Computed values

According to MACE-MPA-0 (machine-learned potential), orthorhombic BaCaTi₂O₆ (Pmm2, No. 25) (remark: doubtful: it relaxed to a cell whose proportions differ from the given one's by over 8%) has a unit-cell volume of 131.7 Å³, a number of atoms in the cell of 10 and a volume per atom of 13.17 Å³.
At the GGA-PBEsol level, Mo2Co3Al (P63/mmc) shows a unit cell volume of 145.0 Å³, a number of formula units Z of 2 and a volume per atom of 12.08 Å³.
At the r²SCAN level, monoclinic Pd₅Au (C2/m, No. 12) shows a cell volume (Z = 2) of 184.1 Å³ and a volume per atom of 15.34 Å³.
At the GGA-PBEsol level, cubic Na₃LiI₄ (Pm-3m, No. 221) shows a unit cell volume (8 atoms) of 250.3 Å³.
At the r2SCAN-L level, cubic Re₃Sn (Pm-3n, No. 223) shows a conventional cell volume of 129.5 Å³ and a number of formula units Z of 2.
At the GGA-PBEsol level, Mg2NiAl3 (P63/mmc) shows a unit cell volume of 193.6 Å³ and a number of formula units Z of 2.
According to r²SCAN, orthorhombic Co₃Fe₅ (Pmm2, No. 25) has a conventional cell volume (8 atoms) of 93.26 Å³.
According to GGA-PBEsol, tetragonal AuZn₂Ag (P4/mmm, No. 123) has a conventional cell volume of 61.02 Å³ and a number of atoms in the cell of 4.
According to r²SCAN, Mg2FeIrP2 (Ibam) has a cell volume of 359.5 Å³, a number of formula units Z of 4 and a volume per atom of 14.98 Å³.
According to MACE-MPA-0 (machine-learned potential), tetragonal hafnium orthosilicate (I4₁md, No. 109) has a cell volume of 247.2 Å³, a number of formula units Z of 4 and a volume per atom of 10.30 Å³.
At the r2SCAN+U level, trigonal CaAgCrCl₆ (P-31c, No. 163) shows a conventional cell volume (18 atoms) of 433.6 Å³ and a volume per atom of 24.09 Å³.
At the GGA-PBEsol level, monoclinic CaAs₂ (P2₁/m, No. 11) shows a unit cell volume of 132.5 Å³ and a number of atoms in the cell of 6.
According to GGA-PBE, tetragonal tantalum phosphide (I4₁md, No. 109) has a cell volume V of 127.4 Å³ and a number of atoms in the cell of 8.
At the SCAN+rVV10 level, trigonal MgYAu₂Zn₂ (P-3m1, No. 164) shows a conventional cell volume (6 atoms) of 109.7 Å³.
According to HSE, Zn3(AsO4)2·4H2O (P-1) has a volume of the conventional unit cell (25 atoms) of 250.5 Å³ and a volume per atom of 10.02 Å³.
At the r²SCAN level, tetragonal Hf₂VRu (P4/mmm, No. 123) (remark: not the ground state) shows a unit-cell volume of 70.43 Å³ and a number of atoms in the cell of 4.
At the SevenNet-0+D3(BJ) (machine-learned potential) level, ilmenite-type magnesium metastannate shows a volume of the conventional unit cell (hexagonal axes, Z = 6) of 344.1 Å³ and a volume per atom of 11.47 Å³.
According to PET-OMAD-S (machine-learned potential), Sr2Pd2Ag (P4/mbm) has a volume of the conventional unit cell of 236.3 Å³ and a number of atoms in the cell of 10.
At the r²SCAN level, CrTiF5 (C2/c) shows a conventional cell volume of 386.4 Å³ and a number of formula units Z of 4.
At the r2SCAN+rVV10 level, triclinic Te₂Se₂O₃ (P1, No. 1) shows a unit cell volume of 1193 Å³, a number of atoms in the cell of 56 and a volume per atom of 21.30 Å³.
At the MACE-MPA-0 (machine-learned potential) level, TaSi2 (I4/mmm) shows a unit-cell volume of 87.39 Å³ and a number of formula units Z of 2.
At the MACE-MPA-0+D3(BJ) (machine-learned potential) level, orthorhombic Y₃InN₄ (Cmmm, No. 65) shows a cell volume of 224.1 Å³ and a number of atoms in the cell of 16.
At the r²SCAN level, orthorhombic GdRuCu (Imma, No. 74) shows a unit-cell volume (12 atoms) of 205.6 Å³.
According to MEAM (force field), monoclinic MnFe₂Co₃ (C2/m, No. 12) has a volume of the unit cell (12 atoms) of 136.7 Å³.
According to r²SCAN, trigonal B₄N₃P (P3m1, No. 156) has a cell volume (8 atoms) of 57.77 Å³.
At the LDA level, hexagonal MoReS₄ (P-6m2, No. 187) shows a unit-cell volume of 99.09 Å³ and a number of atoms in the cell of 6.
At the r²SCAN level, orthorhombic ZnAl₂SiO₆ (Cmcm, No. 63) shows a unit-cell volume (Z = 8) of 756.0 Å³ and a volume per atom of 9.450 Å³.
At the r²SCAN level, Cu2NbO4F (Pma2) shows a volume of the unit cell of 207.8 Å³ and a number of atoms in the cell of 16.
At the PET-OMAD-S (machine-learned potential) level, cubic Ti₄B₃C (Pm-3m, No. 221) shows a unit-cell volume (8 atoms) of 87.46 Å³ and a volume per atom of 10.93 Å³.
According to r2SCAN+rVV10, FeSi-type RuGe has a volume of the unit cell (Z = 4) of 113.3 Å³.
According to r²SCAN, trigonal SrGeTeO₆ (P312, No. 149) has a volume of the conventional unit cell (Z = 1) of 121.7 Å³ and a volume per atom of 13.52 Å³.
At the EAM (force field) level, tetragonal Ta₂W₂Co (I4/mmm, No. 139) (remark: not the ground state) shows a volume of the unit cell (Z = 2) of 156.7 Å³.